Simulation summary

Mo₂MgLa₄O₁₂ [No. 2] by r2SCAN+U -> conventional cell volume (19 atoms) 259.2 Å³
3R-CuYO₂ by PBEsol -> conventional cell volume (hexagonal axes) 180.8 Å³, number of atoms in the cell 12
Zn₂CdSe₃ [No. 156] by LDA -> conventional cell volume (6 atoms) 140.9 Å³, volume per atom 23.48 Å³
YRb₃Br₆ [No. 148] by LDA -> conventional cell volume (hexagonal axes) 1088 Å³, number of atoms in the cell 30, volume per atom 36.26 Å³
CdYSi [No. 189] by r2SCAN -> conventional cell volume 193.1 Å³, number of formula units Z 3
PbZrBa₂O₆ [No. 225] by vdW-DF-C09 -> conventional cell volume (Z = 4) 614.0 Å³, volume per atom 15.35 Å³
PdLi₂H₂ [No. 139] by PBE -> conventional cell volume (Z = 2) 100.1 Å³
CoNiO₃ [No. 2] by r2SCAN+U -> conventional cell volume 91.40 Å³, number of atoms in the cell 10
Zr₃SSe₂Te₃ [No. 156] by rev-vdW-DF2 -> conventional cell volume (9 atoms) 242.8 Å³, volume per atom 26.98 Å³
PbSnZn₂KRb₃ [No. 6] by PET-OMat-S (machine-learned potential) -> conventional cell volume 326.7 Å³, number of atoms in the cell 8
MgSr₂BaSb₂O [No. 107] by r2SCAN -> conventional cell volume (Z = 2) 424.9 Å³
FeVMoO7 [P-1] by r2SCAN+U -> conventional cell volume 287.6 Å³, number of formula units Z 2
ordered PbGe₃.₅Si₁.₅ [No. 156] by LDA -> conventional cell volume 287.4 Å³, number of atoms in the cell 12, volume per atom 23.95 Å³
BaPt3 [R-3m] by PBEsol -> conventional cell volume (hexagonal axes, Z = 3) 288.4 Å³
Cs₂As₃ [No. 69] by PET-OMat-S (machine-learned potential) -> conventional cell volume 1688 Å³, number of formula units Z 8
α-cristobalite SiO₂ by non-SCC DFTB (tight binding) -> conventional cell volume 162.2 Å³, number of formula units Z 4
Pd4Cu3In2 [C2/m] by PET-MAD-S 1.6 (machine-learned potential) -> conventional cell volume 268.1 Å³, number of formula units Z 2
In₆PN₄Sb [No. 156] by PBEsol -> conventional cell volume (12 atoms) 232.6 Å³
Fe2Al2SiTe2 [C2/m] by r2SCAN -> conventional cell volume (Z = 2) 287.1 Å³
CaAuP [P63/mmc] by PBEsol -> conventional cell volume 121.6 Å³, number of formula units Z 2
Na₂LiBa₃SbBi₂ [No. 38] by r2SCAN -> conventional cell volume 644.4 Å³, number of formula units Z 2
GaInZn₂Te₄ [No. 40] by r2SCAN+rVV10 -> conventional cell volume 974.1 Å³, number of atoms in the cell 32
Ba₇Sr₈MgO₃₂ [No. 1] by r2SCAN -> conventional cell volume 745.0 Å³, number of formula units Z 1, volume per atom 15.52 Å³
LiErSe2 [R-3m] by MACE-MPA-0 (machine-learned potential) -> conventional cell volume (hexagonal axes) 275.9 Å³, number of formula units Z 3
Cu₄Mg₃S₅Se₂ [No. 160] by r2SCAN -> conventional cell volume (hexagonal axes, Z = 3) 854.5 Å³, volume per atom 20.35 Å³
PdK₂Se₁₀ [No. 55] by r2SCAN -> conventional cell volume 1585 Å³, number of atoms in the cell 52
NiLaGe₂Si [No. 107] by r2SCAN -> conventional cell volume 181.4 Å³, number of atoms in the cell 10
P₂O₅ [No. 8] by r2SCAN+rVV10 -> conventional cell volume 159.2 Å³, number of atoms in the cell 14, volume per atom 11.37 Å³
Al₃In₃P₃Sb₂As [No. 38] by PET-MAD-S 1.6 (machine-learned potential) -> conventional cell volume 1245 Å³, number of atoms in the cell 48
RuHgRbBr₆ [No. 149] by r2SCAN+rVV10 -> conventional cell volume 308.6 Å³, number of atoms in the cell 9
SrGe₂S₃ [No. 164] by optB88-vdW -> conventional cell volume 138.9 Å³, number of formula units Z 1, volume per atom 23.15 Å³
MnGeP₂ [No. 122] by MS2 -> conventional cell volume 325.0 Å³, number of atoms in the cell 16